Simulation summary

## cubic Pd3Se4 [Fd-3m], using the Mn3Se4 cell parameters
PBEsol+DMFT results
Sommerfeld coefficient γ: 9.177 mJ/(mol K²)

## monoclinic Al13Fe9Ge2 [P2/m]
PBEsol+DMFT at 600 K with a fixed double counting results
spectral weight on magnetic ions normalised to the total at the poorer edge of the DMFT energy gap, assigned 0 if there is no gap or a broad band sets it: 0.00 %
electronic heat capacity coefficient by DMFT: 14 mJ/(mol K²)

## wolframite-type MnMoO4
a learned potential, harmonic, on a structure that the potential relaxed and DFT didn't results
upper-to-lower edge frequency ratio of the lowest phonon band gap (machine-learning potential, 1 if no gap): 1.04
vibrational zero-point energy calculated with a machine learning force field: 70.2 meV atom⁻¹
S_vib (298 K, MLIP): 112.8 J/(mol K)
expt.: MnMoO4 (monoclinic, C2/m): standard entropy = 136 J/(mol K) (298 K)

## tetragonal Co2Ir12Ni [I4/m]
PBEsol+DMFT results
Sommerfeld coefficient γ: 66.33 mJ/(mol K²)

## hexagonal N2SSc3 [P6_3/mmc]
r²SCAN results
hull distance: 21 meV atom⁻¹
energy of cohesion: 6.24 eV atom⁻¹
electronic DOS g(E_F): 0.21 per eV per atom
bare electronic specific heat coefficient γ: 3.00 mJ/(mol K²)
mass density: 4.05 g/cm^3

## cubic Ba2CaCrO6 [Fm-3m]
r2SCAN+U, harmonic results
ratio of upper to lower edge of the lowest phonon band gap (r2SCAN+U, 1 if no gap): 1.12
r2SCAN+U ZPE: 53.9 meV atom⁻¹
r2SCAN+U vibrational entropy S_vib at 298 K: 250 J/(mol K)

## monoclinic AuPt5 [C2/m]
r²SCAN results
hull distance: 41 meV atom⁻¹
energy of cohesion: 5.26 eV atom⁻¹
electronic DOS g(E_F): 1.42 per eV per atom
bare electronic specific heat coefficient γ: 20.16 mJ/(mol K²)
mass density: 20.76 g/cm^3
formation energy E_f calculated with spin–orbit coupling (SOC): 0.033 eV atom⁻¹

## Y2O2(SeO4) [I41/acd]
r²SCAN results
vib. entropy (50 K): 9.0 J/(mol K)
vib. entropy (100 K): 39.6 J/(mol K)
vib. entropy (200 K): 108.9 J/(mol K)
vib. entropy (298 K): 169.2 J/(mol K)
vib. entropy (600 K): 301.5 J/(mol K)
vib. entropy (1000 K): 409.5 J/(mol K)

## TaFeCoIn [F-43m]
r²SCAN results
hull distance: 94 meV atom⁻¹
energy of cohesion: 4.98 eV atom⁻¹
electronic DOS g(E_F): 0.35 per eV per atom
bare electronic specific heat coefficient γ: 3.32 mJ/(mol K²)
mass density: 11.66 g/cm^3
formation energy E_f calculated with spin–orbit coupling (SOC): -0.042 eV atom⁻¹

## monoclinic Ni2Sn5 [C2/c]
r²SCAN results
hull distance: 138 meV atom⁻¹
energy of cohesion: 3.64 eV atom⁻¹
electronic DOS g(E_F): 0.39 per eV per atom
bare electronic specific heat coefficient γ: 6.51 mJ/(mol K²)
mass density: 8.16 g/cm^3
formation energy E_f calculated with spin–orbit coupling (SOC): 0.022 eV atom⁻¹

## monoclinic P6S18Zn4 [C2/m]
r2SCAN+rVV10 results
constant-volume heat capacity at 50 K: 157 J/(mol K)
constant-volume heat capacity at 100 K: 316 J/(mol K)
constant-volume heat capacity at 200 K: 501 J/(mol K)
constant-volume heat capacity at 298 K: 588 J/(mol K)
constant-volume heat capacity at 600 K: 666 J/(mol K)
constant-volume heat capacity at 1000 K: 686 J/(mol K)

## CoGaGe [P4/nmm]
PBEsol+DMFT results
Sommerfeld coefficient γ: 5.634 mJ/(mol K²)

## tetragonal BaCr2La2O7 [I4/mmm]
r2SCAN+U results
vib. entropy (50 K): 17 J/(mol K)
vib. entropy (100 K): 66 J/(mol K)
vib. entropy (200 K): 172 J/(mol K)
vib. entropy (298 K): 260 J/(mol K)
vib. entropy (600 K): 445 J/(mol K)
vib. entropy (1000 K): 593 J/(mol K)

## monoclinic Br4NaORu [C2/m]
r2SCAN+rVV10 results
hull distance: 66 meV atom⁻¹
energy of cohesion: 3.22 eV atom⁻¹
electronic DOS g(E_F): 0.54 per eV per atom
bare electronic specific heat coefficient γ: 8.89 mJ/(mol K²)
mass density: 4.63 g/cm^3

## monoclinic AlCa3O12TbTi3 [Pc]
r2SCAN, harmonic results
first phonon band gap edge ratio from r2SCAN (upper/lower, 1 when there is no gap): 1.01
zero-point energy (ZPE) calculated with r2SCAN: 67.5 meV atom⁻¹
phonon entropy at 298 K calculated with r2SCAN: 356 J/(mol K)

## orthorhombic FeHfSc2 [Pnma]
r²SCAN results
hull distance: 162 meV atom⁻¹
energy of cohesion: 4.71 eV atom⁻¹
electronic DOS g(E_F): 0.74 per eV per atom
bare electronic specific heat coefficient γ: 6.96 mJ/(mol K²)
mass density: 6.66 g/cm^3
formation energy E_f calculated with spin–orbit coupling (SOC): 0.062 eV atom⁻¹

## monoclinic Ga6NiPt [C2/m]
r²SCAN results
hull distance: 82 meV atom⁻¹
energy of cohesion: 3.72 eV atom⁻¹
electronic DOS g(E_F): 0.35 per eV per atom
bare electronic specific heat coefficient γ: 6.64 mJ/(mol K²)
mass density: 8.20 g/cm^3
formation energy E_f calculated with spin–orbit coupling (SOC): -0.293 eV atom⁻¹

## tetragonal TcTlZr2 [P4/mmm]
r²SCAN results
hull distance: 0.0 meV atom⁻¹
energy of cohesion: 5.25 eV atom⁻¹
electronic DOS g(E_F): 0.35 per eV per atom
bare electronic specific heat coefficient γ: 3.28 mJ/(mol K²)
mass density: 9.91 g/cm^3
formation energy E_f calculated with spin–orbit coupling (SOC): -0.346 eV atom⁻¹

## tetragonal GaMg6Sn [P4/mmm]
r²SCAN results
hull distance: 48 meV atom⁻¹
energy of cohesion: 2.16 eV atom⁻¹
electronic DOS g(E_F): 0.35 per eV per atom
bare electronic specific heat coefficient γ: 6.64 mJ/(mol K²)
mass density: 3.28 g/cm^3
formation energy E_f calculated with spin–orbit coupling (SOC): -0.112 eV atom⁻¹

## SrCuAs [P63/mmc]
r²SCAN results
softest optical mode frequency at q = 0 (negative if unstable): 79.67 cm^-1
average linear CTE at 300 K: 14.12 10⁻⁶/K
mode-averaged Grüneisen parameter at T = 300 K: 1.487
constant-pressure heat capacity at 300 K: 73.56 J/(mol K)
entropy at 298.15 K: 113.22 J/(mol K)

## tetragonal Ge2Si13Ti33 [I422]
r2SCAN, harmonic results
first phonon band gap edge ratio from r2SCAN (upper/lower, 1 when there is no gap): 1
zero-point energy (ZPE) calculated with r2SCAN: 47.1 meV atom⁻¹
phonon entropy at 298 K calculated with r2SCAN: 1114 J/(mol K)

## amorphous SiO2–B2O3–Y2O3 (67.5 mol% SiO2, 23.8 mol% B2O3, 8.6 mol% Y2O3)
r2SCAN+rVV10 results
remark: a learned potential made the glass
vibrational entropy at 300 K: 1.80 k_B per atom
phonon zero-point energy: 107 meV atom⁻¹

## Pt2GaSi2 [P63/mmc]
r²SCAN results
hull distance: 0.0 meV atom⁻¹
energy of cohesion: 5.35 eV atom⁻¹
electronic DOS g(E_F): 0.27 per eV per atom
bare electronic specific heat coefficient γ: 3.20 mJ/(mol K²)
mass density: 10.53 g/cm^3
formation energy E_f calculated with spin–orbit coupling (SOC): -0.630 eV atom⁻¹

## MoSi2-type PdTi2
r²SCAN results
specific heat (300 K): 0.356 kJ/(kg K)
C_el: 1.2 J/(mol K)